Calculated properties

a (100)-oriented SrCsAsTe3 surface in P2_1/c, #14 was studied in the study of adsorption in HSE06 (starting from r2SCAN+rVV10's structures) (remark: at this coverage), where its DFT-HSE06 adsorption energy of atomic hydrogen equals 0.92 eV.